Calculations on tetragonal ScAsS (P4/nmm) with DFT-r2SCAN yield a magnetic moment of 0.0 μB per atom. With DFT-r2SCAN, we obtain for monoclinic W<sub>2</sub>YKO<sub>8</sub> (001) (C2/c) (terminated by O over O and O) a surface energy γ of 0.7 J/m2. With DFT-r2SCAN, we obtain for tetragonal Al<sub>4</sub>GaPd<sub>3</sub>Sr<sub>2</sub> (P-4m2) a main component V<sub>zz</sub> of the EFG tensor at Sr of 2.36 ×10²¹ V/m², a (V<sub>xx</sub> − V<sub>yy</sub>)/V<sub>zz</sub> at the Sr site of 0.61, a Sr quadrupolar coupling magnitude of 17.4 MHz, a highest nuclear quadrupole resonance frequency of strontium of 2.81 MHz, a main component V<sub>zz</sub> of the EFG tensor at Ga of -5.56 ×10²¹ V/m² and a (V<sub>xx</sub> − V<sub>yy</sub>)/V<sub>zz</sub> at the Ga site of 0.00. With r2SCAN+rVV10, we obtain for Ba2Y3Se6 (C2/m) a hyperbolic bandwidth of 0.01 eV and a mean imaginary part of the interband dielectric function from 800 to 2500 nm of 0.17. With revTPSS, we obtain for Zn2PN3 (Cmc21) a ΔE<sub>f</sub> of -0.3 eV atom⁻¹. Calculations on orthorhombic Hg<sub>2</sub>MgS<sub>3</sub> (010) (Imm2) (film thickness 18.4 Å) with DFT-PBEsol yield a CBM depth below vacuum of 5.2 eV. Calculations on AgIn5Te8 (P-42m) with r2SCAN+rVV10 and r2SCAN (remark: signs depend on the cell's orientation) yield an e<sub>14</sub> of -0.16 C/m2 and an e<sub>36</sub> of -0.18 C/m2. With DFT-r2SCAN, we obtain for rhombohedral Ca<sub>2</sub>N (R-3m) a transition temperature T<sub>c</sub> calculated with μ* set to 0.10 of 0.00 K and a transition temperature T<sub>c</sub> calculated with μ* set to 0.16 of 0.00 K. Calculations on rhombohedral Bi<sub>2</sub>Zr<sub>3</sub> (R-3m) (at the lattice parameters of Ti<sub>3</sub>Bi<sub>2</sub>) with OFR2 yield a density of states within about 0.2 eV of the Fermi energy of 0.478 states/eV per atom. With r2SCAN+U, we obtain for triclinic Mo<sub>5</sub>O<sub>14</sub> (P-1) a theoretical minimum direct energy gap of 0.65 eV. With r2SCAN+U, we obtain for tetragonal VNbSr<sub>2</sub>O<sub>6</sub> (I4/m) a pressure derivative of the band gap of -15.6 meV/GPa, a theoretical hydrostatic deformation potential of the gap (dE_g/dlnV) of 2.66 eV, a theoretical direct-gap volume deformation potential a<sub>V</sub> of 2.01 eV, a d ln M/d ln V of 0.37 and an inverse volume compressibility of 170 GPa. With DFT-r2SCAN, we obtain for tetragonal Nb<sub>2</sub>Zr<sub>5</sub> (I4/mmm) a reflectance (λ = 450 nm) of 53 %, a reflectance (λ = 550 nm) of 52 %, a reflectance (λ = 633 nm) of 59 % and a reflectance (λ = 650 nm) of 61 %.